First-principles data

Q: What does r2SCAN+rVV10 give for RbI2Br in P2_13?
A: The unit cell volume (16 atoms) is 660.2 Å³.

Q: What does r2SCAN+D4 give for TiS2 in R-3m?
A: The unit cell volume (hexagonal axes, 9 atoms) is 181.3 Å³.

Task: estimate the r²SCAN result for LiMnO2 in Cm.
Answer: unit cell volume (40 atoms) 372.4 Å³

Q: What does r²SCAN give for RbAgPtS3 in P2_1/m?
A: The unit cell volume is 281.0 Å³ and the number of atoms in the cell is 12.

Task: estimate the r²SCAN result for Ac3Ir in P-3m1.
Answer: unit cell volume (Z = 1) 163.3 Å³

Q: What does SevenNet-0 (machine-learned potential) give for ZrS in P4/nmm?
A: The unit cell volume (Z = 2) is 73.76 Å³.

Q: What does r²SCAN give for CoNi5GeTe2 in I4mm?
A: The unit cell volume is 268.9 Å³, the number of atoms in the cell is 18 and the volume per atom is 14.94 Å³.

Q: What does PET-OMat-S (machine-learned potential) give for ZrTiBSe in R3m?
A: The unit cell volume (hexagonal axes, Z = 3) is 191.9 Å³.

Q: What does TPSS give for CaBi2Pb in P4/mmm?
A: The unit cell volume (4 atoms) is 122.4 Å³.

Task: estimate the MACE-MPA-0 (machine-learned potential) result for ordered Sn0.5Ge0.5Te2 in Cmmm (remark: doubtful: it relaxed to a cell whose proportions differ from the given one's by over 8%).
Answer: unit cell volume (12 atoms) 402.1 Å³

Task: estimate the r²SCAN result for double perovskite Ca2ZnTeO6.
Answer: unit cell volume (Z = 2) 235.6 Å³

Task: estimate the r²SCAN result for BaRu3Ge2 in P6/mmm.
Answer: unit cell volume 111.4 Å³ and number of formula units Z 1